First-principles data

optB86b-vdW run on Sb2SeSi2Te5 in #1 finished: conventional cell volume (10 atoms) = 311.8 Å³, volume per atom = 31.18 Å³
DFT-r2SCAN run on In2OSc2 in #166 finished: conventional cell volume (hexagonal axes) = 281.2 Å³, number of atoms in the cell = 15
DFT-r2SCAN run on Al2N3Ti5 in #166 finished: conventional cell volume (hexagonal axes) = 370.2 Å³, number of formula units Z = 3
rSCAN run on AsBa2Cl in #166 finished: conventional cell volume (hexagonal axes) = 439.9 Å³, number of atoms in the cell = 12
PET-OMAD-S+D3(BJ) (machine-learned potential) run on Cd5S3Te2 in #119 finished: conventional cell volume = 546.3 Å³, number of formula units Z = 2
DFT-PBEsol run on Pb4SeSn2Te5 in #156 finished: conventional cell volume (12 atoms) = 381.0 Å³
MS-B86bl run on BiTaTi2 in #123 finished: conventional cell volume (Z = 1) = 75.17 Å³
DFT-PBEsol run on PbSTeZn in #160 finished: conventional cell volume (hexagonal axes, 12 atoms) = 300.0 Å³, volume per atom = 25.00 Å³
DFT (LDA) run on AgCd2InS4 in #121 finished: conventional cell volume (Z = 2) = 373.9 Å³, volume per atom = 23.37 Å³
r2SCAN+rVV10 run on B3Ba6BiS12 in #14 finished: conventional cell volume (88 atoms) = 2234 Å³
SevenNet-0 (machine-learned potential) run on BaPdO3 in P63mc finished: conventional cell volume (Z = 2) = 158.7 Å³, volume per atom = 15.87 Å³
DFT-r2SCAN run on F5KNaORbTi in #44 finished: conventional cell volume (Z = 2) = 295.2 Å³
DFT-HSE06 run on LiYS2 in R-3m finished: conventional cell volume (hexagonal axes, 12 atoms) = 243.0 Å³
DFT-HSE06 run on CsF4In in #123 finished: conventional cell volume = 121.1 Å³, number of formula units Z = 1, volume per atom = 20.19 Å³
PET-OMAD-S (machine-learned potential) run on C2NZr3 in #139 finished: conventional cell volume = 148.7 Å³, number of formula units Z = 2, volume per atom = 12.39 Å³
DFT-PBE run on YGa3N4 in Pm-3m finished: conventional cell volume (8 atoms) = 91.86 Å³
DFT-r2SCAN run on Ag2La2S5SeSr2 in #8 finished: conventional cell volume (24 atoms) = 616.2 Å³
DFT-r2SCAN run on Li3Y2PaS6 in C2/m finished: conventional cell volume (Z = 2) = 491.0 Å³, volume per atom = 20.46 Å³
DFT-r2SCAN run on S6Sn2V3 in #148 finished: conventional cell volume (hexagonal axes) = 665.3 Å³, number of formula units Z = 3
PET-MAD-S 1.6 (machine-learned potential) run on Cu2In4PSbTe4 in #21 finished: conventional cell volume = 724.0 Å³, number of formula units Z = 2, volume per atom = 30.17 Å³
HISS run on Co6Ge2SiZn3 in #65 finished: conventional cell volume = 263.5 Å³, number of atoms in the cell = 24, volume per atom = 10.98 Å³
DFT-r2SCAN run on Mg2Mo3O12Sr in #167 finished: conventional cell volume (hexagonal axes, 108 atoms) = 1812 Å³
DFT-HSE06 run on Al2Ga3InRb4 in #8 finished: conventional cell volume (20 atoms) = 641.4 Å³, volume per atom = 32.07 Å³
DFT-r2SCAN run on Mg4O16Ti7V in #166 finished: conventional cell volume (hexagonal axes) = 910.6 Å³, number of formula units Z = 3, volume per atom = 10.84 Å³
DFT-HSE06 run on Bi2CsNaO12Ti4 in #38 finished: conventional cell volume = 565.3 Å³, number of formula units Z = 2
DFT-PBEsol run on YRhIn2 in Cmcm finished: conventional cell volume = 336.6 Å³, number of formula units Z = 4
DFT-r2SCAN run on Zn3N2 in Ia-3 finished: conventional cell volume (Z = 16) = 917.6 Å³
DFT-PBEsol run on Bi2CdMn in #129 finished: conventional cell volume (Z = 2) = 190.0 Å³, volume per atom = 23.74 Å³
DFT-PBEsol run on SiZr2 in #140 finished: conventional cell volume (12 atoms) = 225.8 Å³
DFT-r2SCAN run on AlB2GaP4 in #38 finished: conventional cell volume = 252.5 Å³, number of formula units Z = 2, volume per atom = 15.78 Å³
DFT-r2SCAN run on BeF6Si in #225 finished: conventional cell volume (32 atoms) = 322.2 Å³
DFT-r2SCAN run on Ga6MoNbZr8 in #121 finished: conventional cell volume = 607.8 Å³, number of formula units Z = 2, volume per atom = 18.99 Å³